## copper niobium oxide CuNbO3 [C2/m, #12]
r2SCAN meta-GGA results
unit cell volume (Z = 8): 576.0 Å³
volume per atom: 14.40 Å³

## Mo2N [P-31m]
r2SCAN meta-GGA results
cell volume V: 109.7 Å³
number of formula units Z: 3

## YbClF [P4/nmm, #129]
r2SCAN meta-GGA results
volume of the unit cell: 103.0 Å³
number of atoms in the cell: 6
volume per atom: 17.17 Å³

## Sc2SbO2 [I4/mmm]
r2SCAN meta-GGA results
cell volume (Z = 2): 165.4 Å³

## cerium cobalt arsenide CeCo2As2 [I4/mmm, #139]
r2SCAN meta-GGA results
unit cell volume (Z = 2): 165.8 Å³

## MgTeO4 [P2/c, #13]
DFT (PBEsol) results
unit cell volume: 132.9 Å³
number of formula units Z: 2

## Mo-Cu-Al compound Mo2CuAl [P4/mmm, #123]
DFT (PBEsol) results
unit cell volume: 56.64 Å³
number of atoms in the cell: 4
volume per atom: 14.16 Å³

## CaZnSSe [Pmm2, #25]
DFT-LDA results
unit cell volume: 100.5 Å³
number of formula units Z: 1

## Pb2MgS3 [I4/mmm]
MACE-MPA-0 (machine-learned potential) results
unit-cell volume: 298.5 Å³
number of formula units Z: 2

## Na2Cu(CO3)(SO4) [P21/m, #11]
r2SCAN+U results
unit cell volume: 305.8 Å³
number of formula units Z: 2

## AlIn4As3Sb2 [Cm, #8]
PET-MAD-S 1.6 (machine-learned potential) results
unit-cell volume: 592.5 Å³
number of formula units Z: 2
volume per atom: 29.63 Å³

## bixbyite Y2O3
SevenNet-0 (machine-learned potential) results
conventional cell volume (Z = 16): 1226 Å³

## TiGeSi [Fdd2]
r2SCAN meta-GGA results
volume of the unit cell (24 atoms): 357.2 Å³

## bismuth selenide Bi2Se [P-3m1, #164]
r2SCAN+D4 results
cell volume: 288.5 Å³
number of atoms in the cell: 9

## titanium tin boride Ti2SnB [P-6m2, #187]
r2SCAN meta-GGA results
unit cell volume (4 atoms): 65.76 Å³
volume per atom: 16.44 Å³

## scandium copper indium oxide Sc2CuInO5 [P3m1, #156]
MS1 results
volume of the unit cell: 116.2 Å³
number of formula units Z: 1

## potassium selenide K3Se5 [P1, #1]
r2SCAN+rVV10 results
conventional cell volume (Z = 2): 505.9 Å³

## BaCrTeO6 [C2, #5]
HSE06 hybrid DFT results
cell volume V: 263.9 Å³
number of atoms in the cell: 18

## Zr2CuAs4 [P-4m2]
MACE-MPA-0 (machine-learned potential) results
cell volume V (Z = 1): 129.1 Å³

## nickel palladium silicide Ni3PdSi4 [P21/m, #11]
r2SCAN meta-GGA results
unit-cell volume (16 atoms): 202.2 Å³

## strontium platinum selenide Sr2PtSe [R-3m, #166]
PET-MAD-S 1.6+D3(BJ) (machine-learned potential) results
cell volume (hexagonal axes): 350.4 Å³
number of formula units Z: 3

## NaGeBiTe3 [P3m1]
r2SCAN meta-GGA results
volume of the unit cell (Z = 1): 186.0 Å³

## Ta-Nb-Ir compound TaNbIr4 [P1, #1]
PET-OMat-S (machine-learned potential) results
cell volume V: 93.66 Å³
number of formula units Z: 1
volume per atom: 15.61 Å³

## samarium iridium germanide Sm2Ir3Ge5 [Ibam, #72]
r2SCAN meta-GGA results
unit cell volume: 731.2 Å³
number of formula units Z: 4
volume per atom: 18.28 Å³